DFT results

| Formula | Symmetry | Method | Result |
|---|---|---|---|
| Ga₄Se₇Sr (001) surface | Pmn2₁, No. 31 | r2SCAN+rVV10 | surface energy γ 0.59 J m-2 |
| ordered Hf₀.₅Ti₀.₅Zn | Fm3̄m, No. 225 | DFT-r2SCAN | magnitude of ms(Ti) with SOC 0.38 Bohr magnetons |